Computed values

According to DFT-PBEsol, trigonal CsTlSnF₆ [P312, no. 149] has a lowest zone-center optical phonon frequency (negative if imaginary) of -27.70 cm-1, an average electronic part of the relative permittivity of 2.198, a polarization-averaged long-wavelength refractive index of 1.482 and a Δn (ne − no) of -0.091. According to DFT-r2SCAN, CrSbS [P213] (at 300 K) has a phonon frequency below which 50% of the heat is carried for a grain size of 100 nm of 70 cm-1 and a phonon frequency below which 90% of the heat is carried for a grain size of 100 nm of 111 cm-1. At the DFT-r2SCAN level, trigonal Ti₂V₄CN₅ [P3m1, no. 156] shows a DOS near EF (about ±0.4 eV) of 0.372 states/eV per atom, a spin polarization ratio near the Fermi energy of 4.41 % and a max. atomic spin moment ms of 0.504 Bohr magnetons. According to DFT-r2SCAN, amorphous AsSe (atomic ratio As:Se = 42:58) (remark: a learned potential made the glass) has a total dielectric constant (electronic + ionic) of 10.593. At the DFT-r2SCAN level, monoclinic HfZrCoAs [P2₁/m, no. 11] shows an EFG tensor eigenvalue Vzz for As of 1.56 ×10²¹ V/m², an arsenic electric field gradient (EFG) asymmetry parameter of 0.49, an As quadrupolar coupling magnitude of 11.8 MHz and a frequency of the uppermost As NQR line of 6.12 MHz. According to DFT-r2SCAN, rhombohedral CeTh₃O₈ [R-3m, no. 166] has a density of 9.30 g/cm3, an energy above the lowest-energy combination of other phases of 5 meV/atom and an atomization energy per atom of 7.78 eV atom⁻¹. According to DFT-r2SCAN, rhombohedral CsAlC₂O₆ [R-3, no. 148] has an average volume per atom of 13 A^3/atom. According to DFT-HSE06, trigonal InSb₂Se₃ [P-3m1, no. 164] has a calculated smallest direct gap of 0.25 eV and a bandgap calculated with spin–orbit coupling (SOC) of 0.09 eV. According to r²SCAN with HSE06 band edges, an ErZn₁₂/Ge(111) stack (remark: this method failed its lab check; 4f levels left out) has an electron barrier height of 0.52 eV and a hole barrier height of 0.13 eV. At the DFT-r2SCAN level, tetragonal BaZnAl₃ [I4mm, no. 107] shows an elastic constant C11 of 101 GPa, an elastic constant C12 of 18.9 GPa, an elastic constant C13 of 42.7 GPa, an elastic constant C33 of 84.5 GPa, an elastic constant C44 of 53.7 GPa and an elastic constant C66 of 39.2 GPa. According to Meep, on r²SCAN, monoclinic Sc₆SbSe₄ [C2/m, no. 12] has an extinction ratio of the wire grid at 365 nm of 17.3 dB and an optical transmission through the wire-grid polarizer (WGP) at 365 nm of 66 %. According to DFT-r2SCAN, YCuZn [P-6m2] has a modulus of rigidity (G) of 25.8 GPa, a Young's modulus E of 69.9 GPa, a Poisson's ratio of 0.36, a density of 6.28 g/cm3, a bulk modulus of 77.3 GPa and a universal anisotropy index A^U of 0.16.